Computed values

formula	space group	theory	remark	result
Ba2LiNaH6	Fm-3m, #225	r2SCAN	-	volume of the unit cell 556.0 Å³; number of formula units Z 4
In2Al2NPAs2	Aem2, #39	r2SCAN	-	volume of the unit cell (Z = 4) 679.4 Å³
ScSe	P63/mmc	PW91	-	volume of the unit cell (4 atoms) 83.27 Å³; volume per atom 20.82 Å³
delafossite CuLaO2	-	revPBE+D3(BJ)+U	-	volume of the unit cell (hexagonal axes) 215.1 Å³; number of formula units Z 3
IrMo2	Cmcm, #63	PBEsol	-	volume of the unit cell 178.4 Å³; number of atoms in the cell 12
Mn3YCa3O9	P1, #1	r²SCAN+U	-	volume of the unit cell 199.5 Å³; number of formula units Z 1
V4ZnCu3O14	P1, #1	r²SCAN+U	-	volume of the unit cell (22 atoms) 292.4 Å³
Sr2Ag2AsPO8	Amm2	Hartree-Fock	-	volume of the unit cell 433.0 Å³; number of atoms in the cell 28
Ta5W3	P2/m, #10	PBE	-	volume of the unit cell (Z = 1) 138.9 Å³
CH2ClF	P21, #4	PBEsol+D3	-	volume of the unit cell (10 atoms) 121.2 Å³
CuPt-ordered GaAlAs2	R3m	GFN1-xTB (tight binding)	-	volume of the unit cell (hexagonal axes) 273.8 Å³; number of atoms in the cell 12
TaSi4C5	P3m1, #156	PBEsol	-	volume of the unit cell 110.7 Å³; number of formula units Z 1
C12H14N4O2	P21/c, #14	r²SCAN+rVV10	-	volume of the unit cell (Z = 2) 544.0 Å³
NiPtSi2	Pmc21, #26	r2SCAN	-	volume of the unit cell 107.7 Å³; number of formula units Z 2; volume per atom 13.46 Å³
emplectite (BiCuS2)	-	PBEsol	-	volume of the unit cell 339.1 Å³; number of formula units Z 4
Sr3Er2O5Cl2	I4/mmm	r2SCAN	-	volume of the unit cell 442.3 Å³; number of atoms in the cell 24
Sn8SSe3Te4	C2/m, #12	optB88-vdW	-	volume of the unit cell 997.2 Å³; number of formula units Z 2; volume per atom 31.16 Å³
Cr2EuB6	Immm, #71	r2SCAN	-	volume of the unit cell (18 atoms) 167.4 Å³
AlGaP2	Pna21, #33	r2SCAN	-	volume of the unit cell 326.9 Å³; number of formula units Z 4; volume per atom 20.43 Å³
BaLa3Y2ScHfO12	P-1	r2SCAN	-	volume of the unit cell 585.6 Å³; number of atoms in the cell 40; volume per atom 14.64 Å³
C8H7ClO2Ru	P-1, #2	HSE06+D3	-	volume of the unit cell (Z = 2) 455.7 Å³; volume per atom 11.99 Å³
Sc4Ca2SrO9	R32, #155	r2SCAN	-	volume of the unit cell (hexagonal axes, Z = 3) 630.2 Å³
Dy3CrS6	Pnnm	r2SCAN	-	volume of the unit cell 796.4 Å³; number of atoms in the cell 40; volume per atom 19.91 Å³
InAg	P-1, #2	r2SCAN	-	volume of the unit cell (4 atoms) 85.03 Å³
NaSi2N3	Cmc21, #36	r²SCAN+rVV10	-	volume of the unit cell 251.8 Å³; number of formula units Z 4; volume per atom 10.49 Å³
rock-salt BaS	-	PBE	-	volume of the unit cell (Z = 4) 267.0 Å³
Cr3Mo2C2	C2/m, #12	SevenNet-l3i5 (machine-learned potential)	-	volume of the unit cell (14 atoms) 147.8 Å³
Ni2Fe3	C2/m, #12	PET-OMat-S (machine-learned potential)	-	volume of the unit cell 113.6 Å³; number of atoms in the cell 10; volume per atom 11.36 Å³
Ru3MnNb2	P4/mmm, #123	PBEsol	not the ground state	volume of the unit cell (6 atoms) 88.67 Å³
PbCuGd	P63/mmc, #194	PBE	-	volume of the unit cell 141.3 Å³; number of formula units Z 2
NiFe5	Cmmm, #65	r2SCAN	-	volume of the unit cell 139.4 Å³; number of formula units Z 2
SbBrF2	Ama2	r²SCAN+rVV10	-	volume of the unit cell (16 atoms) 343.2 Å³